r2SCAN predicts that CaCe<sub>2</sub>Se<sub>2</sub>F<sub>4</sub> (space group #139) has a net moment of 0.00 μB/formula unit. r2SCAN gives Ca<sub>4</sub>Fe<sub>6</sub>Ni<sub>5</sub> (space group #189) a magnetic moment of 19.15 μB per formula unit. rSCAN predicts that Gd2SSe2 (space group P-6m2) (remark: another spin order may be lower) has a magnetic moment per formula unit of 14.0 μB. vdW-DF3-opt2 gives TiTeS (space group #156) a net moment per formula unit of 0.00 μB. r2SCAN gives Th3Co (space group Pnma) a magnetic moment per formula unit of 0.00 μB. PBE predicts that Mo<sub>3</sub>Mn<sub>20</sub>C<sub>6</sub> (space group #225) (remark: another spin order may be lower) has a total spin moment of 15.40 μB per formula unit. r2SCAN gives CrRh<sub>3</sub>Zn<sub>2</sub> (space group #65) a total spin moment of 0.00 μB/formula unit. r2SCAN predicts that LiSi<sub>11</sub>B<sub>6</sub> (space group #2) has a net magnetic moment of 0.00 μB/formula unit. PBEsol gives TiCoCuIr (space group #216) (remark: another spin order may be lower) a total magnetic moment per formula unit of 0.96 μB. HSE06 predicts that CrAg3Te4 (space group P-43m) (remark: another spin order may be lower) has a magnetic moment per formula unit of 1.06 μB. r2SCAN+rVV10 predicts that Cs<sub>2</sub>GeTe<sub>3</sub> (space group #12) has a total spin moment of 0.00 μB/formula unit. r2SCAN predicts that Mo<sub>2</sub>As<sub>3</sub>P (space group #8) has a magnetic moment of 0.00 μB/formula unit. r2SCAN+D4 predicts that Sb<sub>2</sub>TeSe<sub>2</sub> (space group #160) has a magnetic moment per formula unit of 0.00 μB. r2SCANh gives Mg<sub>16</sub>Hf<sub>15</sub>TiN<sub>32</sub> (space group #115) a total magnetic moment per formula unit of 0.00 μB. r2SCAN predicts that CeRhNiSnSb (space group #129) (remark: doubtful: the cell isn't fully relaxed; another spin order may be lower) has a total spin moment of 1.26 μB per formula unit. r2SCAN predicts that Be<sub>3</sub>GePN<sub>5</sub> (space group #81) has a total spin moment of 0.00 μB per formula unit. r2SCAN gives ilmenite nickel titanate (space group #148) (remark: other calculations of this phase find no net moment) a magnetic moment of 2.0 μB per formula unit. RS-DDH gives RbFeF<sub>6</sub> (space group #148) (remark: other calculations of this phase find no net moment) a magnetic moment of 3.00 μB/formula unit. HSE06 gives CsTl<sub>2</sub>GaF<sub>6</sub> (space group #11) a total spin moment of 0.00 μB/formula unit. r2SCAN gives BaCoTe3 (space group P21/m, monoclinic) a total spin moment of 0.00 μB/formula unit. r2SCAN gives CrVO4-type indium phosphate (space group #63) a magnetic moment per formula unit of 0.00 μB. r2SCAN predicts that ScTi2N2 (space group Immm) has a magnetic moment of 0.00 μB/formula unit. r2SCAN predicts that La3SbSe2 (space group Immm) has a net magnetic moment of 0.00 μB per formula unit. r2SCAN+rVV10 predicts that MgTlBi (space group Cmcm) has a magnetic moment of 0.00 μB per formula unit. r2SCAN gives U<sub>5</sub>ON<sub>3</sub> (space group #156) (remark: the magnetic order is undecided) a net moment of 2.17 μB/formula unit. PBE+U predicts that Zn<sub>2</sub>CrAs<sub>2</sub>O<sub>9</sub> (space group #1) (remark: another spin order may be lower) has a magnetic moment per formula unit of 2.00 μB. r2SCAN predicts that AuNbF<sub>6</sub> (space group #148) has a total spin moment per formula unit of 0.00 μB. r2SCAN+rVV10 predicts that Sr<sub>2</sub>Ni<sub>2</sub>GeP (space group #62) (remark: the magnetic order is undecided) has a total magnetic moment per formula unit of 0.86 Bohr magnetons. r2SCAN gives LiCaPd (space group Pnma) a total magnetic moment per formula unit of 0.00 μB. r2SCAN+U predicts that Li<sub>3</sub>Cr<sub>2</sub>O<sub>5</sub> (space group #12) (remark: the magnetic order is undecided) has a magnetic moment per formula unit of 5.0 μB. r2SCAN gives CaLaGe<sub>2</sub> (space group #38) a total spin moment of 0.00 μB/formula unit. r2SCAN+rVV10 gives Hf<sub>6</sub>Sn<sub>2</sub>C<sub>5</sub> (space group #166) a magnetic moment of 0.00 μB per formula unit.